YZr4O9 (P1), (10-1) facet, terminated by 2 O over 2 O and Zr and, on the other side, terminated by 4 O over Zr; r2SCAN; avg. surface energy γ_s: 0.83 J m-2; occupied surface-state level above the bulk VBM: 0.17 eV; mean surface stress (f_xx + f_yy)/2 (tension positive): 2.2 N/m
Pd4S (tetrapalladium sulfide) (P-42_1c), (101) facet, terminated by a half layer of Pd over Pd and 2 S and, on the other side, terminated by a half layer of Pd over Pd and 2 Pd; r2SCAN; avg. surface energy γ_s: 1.31 J m-2; mean surface stress (f_xx + f_yy)/2 (tension positive): 1.3 N/m
Sr2Cu3O4Cl2 (I4/mmm), (112) surface, ending in Cu2O2 over Sr and, on the other side, ending in Sr over CuO2Cl2; r2SCAN; avg. surface energy γ_s: 0.80 J m-2; mean surface stress (f_xx + f_yy)/2 (tension positive): 1.4 N/m
Rb2LiNbS4 (P-1), (001) surface, ending in Rb over S; r2SCAN+rVV10; avg. surface energy γ_s: 0.30 J m-2; mean surface stress (f_xx + f_yy)/2 (tension positive): 0.1 N/m
B2 ScPt (Pm-3m), (100) facet, terminated by Sc over Pt and, on the other side, terminated by Pt over Sc; r2SCAN; avg. surface energy γ_s: 1.93 J m-2; mean surface stress (f_xx + f_yy)/2 (tension positive): 0.5 N/m
Ag2CdGeTe4 (I-4), (103) facet, terminated by Te over Ge, Te and Cd and, on the other side, terminated by Ag over Te; r2SCAN+rVV10; avg. surface energy γ_s: 0.46 J m-2; mean surface stress (f_xx + f_yy)/2 (tension positive): 0.4 N/m
YRh2GeSi (I4mm), (103) facet, terminated by Rh over Si and, on the other side, terminated by Rh over Ge; r2SCAN; avg. surface energy γ_s: 1.55 J m-2; mean surface stress (f_xx + f_yy)/2 (tension positive): 0.1 N/m
LaPtSn3 (Cmmm), (001) facet, terminated by LaSn over PtSn2 and, on the other side, terminated by PtSn2 over LaSn; r2SCAN; avg. surface energy γ_s: 1.00 J m-2; mean surface stress (f_xx + f_yy)/2 (tension positive): 0.8 N/m